First-principles data

In3Ga5O9N2 (P3m1); HSE06; total magnetic moment: 0.00 μB/formula unit